crystal & space group & case & functional & remark & result \\
\hline
kyanite-type Al$_{2}$GeO$_{5}$ & - & Va$_{O}$, site multiplicity 2, Wyckoff letter i, coordinates 0.25, 0.51, 0.73 & r²SCAN with HSE06 band edges & further charges may be stable & zero-phonon line energy E$_{ZPL}$ for capture of an electron by the defect with charge +2 3.04 eV; Franck–Condon relaxation energy on electron trapping by the +2 charge state 2.59 eV; average vibrational quantum for electron capture by a centre of charge +2 19 meV; lower-bound estimate of the Huang–Rhys parameter S for electron trapping in charge state +2 138.3; classical electron capture barrier ΔE$_{b}$ (initial charge +2) 0.02 eV \\
monoclinic SnHf$_{3}$O$_{8}$ & P2 & N$_{O}$, 2e (0.23, 0.92, 0.33) & r²SCAN with HSE06 band edges & - & zero-phonon line energy E$_{ZPL}$ for capture of an electron by the defect with charge 0 3.00 eV; Franck–Condon relaxation energy on electron trapping by the 0 charge state 1.19 eV; average vibrational quantum for electron capture by a centre of charge 0 51 meV; lower-bound estimate of the Huang–Rhys parameter S for electron trapping in charge state 0 23.2; free-to-bound emission peak (radiative electron capture, initial q = 0) 1.81 eV \\
Li2PdO2 & Immm & interstitial O & r²SCAN with HSE06 band edges & further charges may be stable & zero-phonon transition energy for hole capture by the q = -1 defect 2.19 eV; lattice reorganization energy λ (h⁺ capture, initial q = -1) 0.51 eV; average phonon energy for hole capture in charge state -1 48 meV; lower bound on the Huang–Rhys factor S for hole capture in charge state -1 10.6; classical barrier ΔE$_{b}$ for non-radiative hole capture in the -1 charge state 1.39 eV; PL peak position for radiative hole capture by the -1 charge state 1.68 eV \\
orthorhombic perovskite yttrium cobaltite & - & Va$_{Co}$ & r²SCAN with HSE06 band edges & further charges may be stable & zero-phonon line energy E$_{ZPL}$ for capture of an electron by the defect with charge -2 2.31 eV; Franck–Condon relaxation energy on electron trapping by the -2 charge state 0.49 eV; average vibrational quantum for electron capture by a centre of charge -2 66 meV; lower-bound estimate of the Huang–Rhys parameter S for electron trapping in charge state -2 7.5; classical electron capture barrier ΔE$_{b}$ (initial charge -2) 1.67 eV; free-to-bound emission peak (radiative electron capture, initial q = -2) 1.82 eV \\
orthorhombic Y$_{4}$GeO$_{8}$ & Pnma & Va$_{O}$, Wyckoff position 4c at (0.12, 0.25, 0.78) & r²SCAN with HSE06 band edges & further charges may be stable & zero-phonon transition energy for hole capture by the q = +1 defect 3.18 eV; lattice reorganization energy λ (h⁺ capture, initial q = +1) 1.16 eV; average phonon energy for hole capture in charge state +1 50 meV; lower bound on the Huang–Rhys factor S for hole capture in charge state +1 23.0; classical barrier ΔE$_{b}$ for non-radiative hole capture in the +1 charge state 0.88 eV; PL peak position for radiative hole capture by the +1 charge state 2.02 eV \\
MgHgZn2S4 & I-42m & S vacancy & r²SCAN with HSE06 band edges & - & zero-phonon transition energy for hole capture by the q = +1 defect 1.53 eV; lattice reorganization energy λ (h⁺ capture, initial q = +1) 1.45 eV; average phonon energy for hole capture in charge state +1 12 meV; lower bound on the Huang–Rhys factor S for hole capture in charge state +1 118.8; classical barrier ΔE$_{b}$ for non-radiative hole capture in the +1 charge state 0.00 eV \\
monoclinic rubidium lanthanum tungstate & C2/m & N$_{O}$, site multiplicity 4, Wyckoff letter i, coordinates 0.49, 0, 0.65 & r²SCAN with HSE06 band edges & further charges may be stable & zero-phonon line energy E$_{ZPL}$ for capture of an electron by the defect with charge 0 3.00 eV; Franck–Condon relaxation energy on electron trapping by the 0 charge state 1.12 eV; average vibrational quantum for electron capture by a centre of charge 0 59 meV; lower-bound estimate of the Huang–Rhys parameter S for electron trapping in charge state 0 19.0; classical electron capture barrier ΔE$_{b}$ (initial charge 0) 0.80 eV; free-to-bound emission peak (radiative electron capture, initial q = 0) 1.88 eV \\
monoclinic Rb$_{2}$OHBr & P2$_{1}$/m & Va$_{Br}$ & r²SCAN+rVV10 with HSE06 band edges & - & zero-phonon transition energy for hole capture by the q = 0 defect 3.75 eV; lattice reorganization energy λ (h⁺ capture, initial q = 0) 0.62 eV; average phonon energy for hole capture in charge state 0 37 meV; lower bound on the Huang–Rhys factor S for hole capture in charge state 0 16.5; classical barrier ΔE$_{b}$ for non-radiative hole capture in the 0 charge state 3.98 eV; PL peak position for radiative hole capture by the 0 charge state 3.13 eV \\
monoclinic Al$_{2}$InSb$_{3}$ & Cc & Al$_{i}$ & r²SCAN+rVV10 with HSE06 band edges & further charges may be stable & zero-phonon line energy E$_{ZPL}$ for capture of an electron by the defect with charge +2 1.19 eV; Franck–Condon relaxation energy on electron trapping by the +2 charge state 0.07 eV; free-to-bound emission peak (radiative electron capture, initial q = +2) 1.12 eV; emission FWHM at room temperature for electron capture in charge state +2 0.14 eV \\
orthorhombic Mg$_{2}$SiSe$_{4}$ & Pnma & Va$_{Mg}$, Wyckoff position 4c at (0.23, 0.25, 0.49) & r²SCAN with HSE06 band edges & further charges may be stable & zero-phonon line energy E$_{ZPL}$ for capture of an electron by the defect with charge -1 1.98 eV; Franck–Condon relaxation energy on electron trapping by the -1 charge state 0.42 eV; average vibrational quantum for electron capture by a centre of charge -1 33 meV; lower-bound estimate of the Huang–Rhys parameter S for electron trapping in charge state -1 12.8; classical electron capture barrier ΔE$_{b}$ (initial charge -1) 1.43 eV; free-to-bound emission peak (radiative electron capture, initial q = -1) 1.56 eV \\
CsSm(CO3)2 & C2/c & O vacancy, site 8f at 0.24 0.47 0.37 & r²SCAN with HSE06 band edges & further charges may be stable & zero-phonon line energy E$_{ZPL}$ for capture of an electron by the defect with charge +2 3.25 eV; classical electron capture barrier ΔE$_{b}$ (initial charge +2) 0.06 eV \\
Rb2K2OI2 & I4/mmm & Ba on Rb's site & r²SCAN+rVV10 with HSE06 band edges & further charges may be stable & zero-phonon transition energy for hole capture by the q = 0 defect 2.03 eV; lattice reorganization energy λ (h⁺ capture, initial q = 0) 0.44 eV; average phonon energy for hole capture in charge state 0 32 meV; lower bound on the Huang–Rhys factor S for hole capture in charge state 0 13.5; classical barrier ΔE$_{b}$ for non-radiative hole capture in the 0 charge state 1.45 eV; PL peak position for radiative hole capture by the 0 charge state 1.59 eV \\